Calculated properties

Compound  Space group  Functional  Result
zirconium titanium boride Zr2Ti2B3  C2/m, monoclinic  PET-OMat-S (machine-learned potential)  cell volume V 208.7 Å³; number of atoms in the cell 14
Au3AsTe4  Pmn21, orthorhombic  r2SCAN+rVV10  unit cell volume (16 atoms) 476.6 Å³; volume per atom 29.79 Å³
Ta-Pd compound Ta5Pd  C2/m, monoclinic  HISS  unit cell volume 209.4 Å³; number of formula units Z 2
gold lead antimonide AuPbSb  F-43m, cubic  rSCAN  cell volume V (Z = 4) 331.1 Å³